Calculated properties

crystal & symmetry & case & method & defect formation energy [eV] \\
\hline
LaNi₆Si₄ & P6̄m2 & V_Si⁰ (9-fold site), 33-atom host supercell, chemical potentials taken from the elemental phases & MACE-MPA-0 (machine-learned potential) & 3.39 \\
CaNiO₂ & R3̄m & V_Ni⁰, Ni-rich regime & r²SCAN+U & 4.60 \\
Cd₂SSe & Pmm2 & V_Cd⁰ (site 2 of 6), 32-atom host supercell, chemical potentials taken from the elemental phases & r2SCAN meta-GGA & 4.42 \\
WMo₃Se₈ & Imm2 & V_Se⁰ (site 3 of 4), 24-atom host supercell, chemical potentials taken from the elemental phases & rVV10 & 2.85 \\